First-principles data

When WVSSe₂Te (space group P3m1) (in the WMoSSe₂Te lattice) is calculated with PBEsol+DMFT, the coefficient of the T-linear term in the electronic heat capacity is 17.580 mJ/(mol K²).
When TiGe (space group P6₃/mmc) is calculated with PBEsol+DMFT, the coefficient of the T-linear term in the electronic heat capacity is 1.372 mJ/(mol K²).
We ran PBEsol+DMFT on TiPt3Au2 (space group Cmmm) and found that its coefficient of the T-linear term in the electronic heat capacity is 6.966 mJ/(mol K²).
We ran PBEsol+DMFT on PtNi₄ (space group I4/m) (+2.4% biaxial strain in (001), no Poisson relaxation) and found that its coefficient of the T-linear term in the electronic heat capacity is 78.45 mJ/(mol K²).
We ran PBEsol+DMFT on Nb₅Mn (space group P4/mmm) and found that its coefficient of the T-linear term in the electronic heat capacity is 16.314 mJ/(mol K²).
When Hf₂CoN₂ (space group I4/mmm) is calculated with PBEsol+DMFT, the coefficient of the T-linear term in the electronic heat capacity is 7.255 mJ/(mol K²).
We ran PBEsol+DMFT on NbCu₄ (space group I4/m) and found that its coefficient of the T-linear term in the electronic heat capacity is 9.245 mJ/(mol K²).
When corundum-type V₂O₃ is calculated with PBEsol+DMFT, the coefficient of the T-linear term in the electronic heat capacity is 78.50 mJ/(mol K²).